DFT results

r2SCAN with HSE06 band edges run on rhombohedral BaTiO3, Ti_i (remark: further charges may be stable) finished: ZPL energy for hole capture by the +3 charge state = 2.26 eV, Franck–Condon shift for hole capture at charge +3 = 0.61 eV, luminescence band maximum for radiative capture of a hole by the defect with charge +3 = 1.65 eV, emission FWHM at 300 K for hole capture in charge state +3 = 0.53 eV
r2SCAN+rVV10 with HSE06 band edges run on Zn2TeSe in R3m, V_Se finished: ZPL energy for hole capture by the +1 charge state = 1.04 eV, mean phonon energy ħω for hole capture at q = +1 = 12 meV, classical barrier for nonradiative hole capture in charge state +1 = 0.00 eV
r2SCAN+rVV10 with HSE06 band edges run on Sr2GaAlSe5 in Cmc21, Ga_Al finished: ZPL energy for hole capture by the -1 charge state = 1.96 eV, Franck–Condon shift for hole capture at charge -1 = 0.51 eV, mean phonon energy ħω for hole capture at q = -1 = 20 meV, lower bound on the HR factor for hole capture at charge -1 = 26.2, classical barrier for nonradiative hole capture in charge state -1 = 1.04 eV, luminescence band maximum for radiative capture of a hole by the defect with charge -1 = 1.45 eV